{"formula": "Ba2SrCa6", "sg": "C2/m", "xc": "r2SCAN", "cell volume [Å³]": 894.6, "number of atoms in the cell": 18}
{"formula": "GaSb", "xc": "RPBE", "unit cell volume (8 atoms) [Å³]": 248.5}
{"formula": "V2Rb4O7", "sg": "No. 12", "xc": "r2SCAN", "volume of the conventional unit cell [Å³]": 500.0, "number of formula units Z": 2, "volume per atom [Å³]": 19.23}
{"formula": "Hf3N2", "sg": "No. 160", "xc": "PET-MAD-S 1.6 (machine-learned potential)", "unit cell volume (hexagonal axes, 15 atoms) [Å³]": 207.2}
{"formula": "Pb2Si3C5", "sg": "No. 5", "xc": "MACE-MPA-0 (machine-learned potential)", "volume of the unit cell [Å³]": 271.9, "number of formula units Z": 2, "volume per atom [Å³]": 13.60}
{"formula": "Sn3TiO8", "sg": "No. 21", "xc": "MACE-MPA-0 (machine-learned potential)", "volume of the unit cell (Z = 2) [Å³]": 324.5, "volume per atom [Å³]": 13.52}
{"formula": "GaInAs2", "sg": "No. 74", "xc": "PET-OMat-S (machine-learned potential)", "cell volume V [Å³]": 694.7, "number of formula units Z": 8}
{"formula": "Cu2SO4", "sg": "No. 70", "xc": "vdW-DF2", "unit-cell volume (Z = 8) [Å³]": 769.4}